PET-OMat-S (machine-learned potential) gives In4TeSeS2 (space group Pm) (remark: doubtful: it relaxed to a cell whose proportions differ from the given one's by over 8%) a unit cell volume of 236.9 Å³ and a number of atoms in the cell of 8.